Computed values

We ran r2SCAN meta-GGA on ordered CuIn$_{0.5}$Al$_{0.5}$Se$_{2}$ (space group C2) and found that its unit cell volume (16 atoms) is 368.8 Å³ and its volume per atom is 23.05 Å³.
We ran r2SCAN meta-GGA on CuSc$_{4}$SeS$_{2}$ (space group P2/m) and found that its cell volume V is 149.5 Å³ and its number of formula units Z is 1.
We ran r2SCAN meta-GGA on GaIn$_{2}$S$_{4}$ (space group Fd-3m) and found that its volume of the conventional unit cell (56 atoms) is 1243 Å³.
We ran r2SCAN meta-GGA on ZnBi2O6 (space group C2) and found that its volume of the unit cell (Z = 2) is 234.0 Å³.
When Ba2Ti5O9 (space group P4/mmm) is calculated with r2SCAN meta-GGA, the unit-cell volume (Z = 1) is 197.0 Å³.
When sudburyite (palladium monoantimonide) is calculated with GGA-PBE, the unit cell volume (4 atoms) is 84.55 Å³.
When Cu$_{4}$Mn$_{3}$Ge$_{2}$ (space group P-62m) is calculated with r2SCAN meta-GGA, the unit cell volume is 119.4 Å³ and the number of atoms in the cell is 9.
We ran BEEF-vdW on CaC$_{4}$Se$_{4}$ (space group I4$_{1}$/amd) and found that its volume of the unit cell is 1026 Å³ and its number of formula units Z is 4.
We ran PET-OMAD-S (machine-learned potential) on In$_{4}$PAsSb$_{2}$ (space group Aem2) and found that its volume of the conventional unit cell is 972.9 Å³, its number of formula units Z is 4 and its volume per atom is 30.40 Å³.
When Sr3Ta5O15 (space group P4/mbm) is calculated with r2SCAN meta-GGA, the unit cell volume is 613.2 Å³ and the number of formula units Z is 2.
We ran r2SCAN+rVV10 on MgCuRbCl$_{6}$ (space group C2) and found that its cell volume V is 490.3 Å³, its number of atoms in the cell is 18 and its volume per atom is 27.24 Å³.
We ran BEEF-vdW on Ag3PO4 (space group P-43n) and found that its unit cell volume (16 atoms) is 233.9 Å³.
We ran BEEF-vdW on Sr$_{4}$SeS$_{2}$Te (space group Pmmm) and found that its volume of the conventional unit cell is 255.7 Å³, its number of formula units Z is 1 and its volume per atom is 31.96 Å³.
We ran PBE+D4 on stishovite (silicon dioxide) (space group P4$_{2}$/mnm) and found that its unit cell volume (Z = 2) is 47.48 Å³ and its volume per atom is 7.913 Å³.
We ran r2SCAN meta-GGA on BeHfB (space group I4$_{1}$md) and found that its unit cell volume is 134.9 Å³ and its number of formula units Z is 4.
When Sr2MnSnO6 (space group I4/m) is calculated with r2SCAN+rVV10, the unit cell volume (Z = 2) is 239.4 Å³ and the volume per atom is 11.97 Å³.
We ran GGA-PBEsol on CuPbSrO$_{3}$ (space group Imm2) and found that its unit cell volume is 174.6 Å³, its number of formula units Z is 2 and its volume per atom is 14.55 Å³.
When CuPt-ordered In$_{0.5}$Al$_{0.5}$P is calculated with r2SCAN meta-GGA, the volume of the unit cell (hexagonal axes, 12 atoms) is 275.7 Å³.
When BeZn$_{3}$S$_{2}$Te$_{2}$ (space group Pm) is calculated with PET-OMAD-S+D3(BJ) (machine-learned potential), the conventional cell volume (Z = 1) is 170.3 Å³.
When Sr2NbO3N (space group Cmc21) is calculated with r2SCANh, the unit cell volume (28 atoms) is 413.3 Å³.
We ran r2SCAN meta-GGA on InGeTe$_{3}$ (space group P2$_{1}$/m) and found that its volume of the conventional unit cell (10 atoms) is 318.9 Å³.
We ran HSE06 hybrid DFT on TiBa$_{2}$O$_{3}$F$_{2}$ (space group P4/nmm) and found that its volume of the conventional unit cell is 250.0 Å³, its number of formula units Z is 2 and its volume per atom is 15.62 Å³.
When cadmium(II) chloride (space group R-3m) is calculated with r2SCAN+D3(BJ)-ATM, the conventional cell volume (hexagonal axes) is 225.3 Å³ and the number of atoms in the cell is 9.
We ran PET-OMAD-S (machine-learned potential) on TiCuTlSe$_{3}$ (space group P2$_{1}$/m) and found that its volume of the unit cell is 264.9 Å³ and its number of formula units Z is 2.